Mn5Ir (C2/m) by r²SCAN → elastic stiffness C11 183 GPa, elastic stiffness C12 92.0 GPa, elastic stiffness C13 24.1 GPa, elastic stiffness C22 152 GPa, elastic stiffness C23 89.8 GPa, elastic stiffness C33 203 GPa
BiRuSe (P21/c) by r²SCAN → elastic stiffness C44 68.3 GPa, elastic stiffness C55 66.2 GPa, elastic stiffness C66 85.6 GPa, elastic stiffness C15 10.1 GPa, elastic stiffness C25 -17.2 GPa, elastic stiffness C35 -8.6 GPa
Ca2AlNbO6 (P21/c) by r²SCAN → elastic stiffness C44 130 GPa, elastic stiffness C55 118 GPa, elastic stiffness C66 100 GPa, elastic stiffness C15 4.3 GPa, elastic stiffness C25 3.4 GPa, elastic stiffness C35 -4.9 GPa
Ga2AlN3 (Imm2) by r²SCAN → elastic stiffness C11 397 GPa, elastic stiffness C12 52.5 GPa, elastic stiffness C13 156 GPa, elastic stiffness C22 396 GPa, elastic stiffness C23 156 GPa, elastic stiffness C33 291 GPa
Hf3Zr2Bi2 (C2/m) by r²SCAN → elastic stiffness C46 6.0 GPa
Ta4Co3 (P6/mmm) by r²SCAN → elastic stiffness C11 409 GPa, elastic stiffness C12 128 GPa, elastic stiffness C13 118 GPa, elastic stiffness C33 403 GPa, elastic stiffness C44 81.9 GPa
Cu2AuZn3 (Cmmm) by r²SCAN → elastic stiffness C44 72.9 GPa, elastic stiffness C55 76.8 GPa, elastic stiffness C66 44.9 GPa
Sr2AgGe2Si (Fmmm) by r²SCAN → elastic stiffness C44 31.2 GPa, elastic stiffness C55 55.2 GPa, elastic stiffness C66 31.5 GPa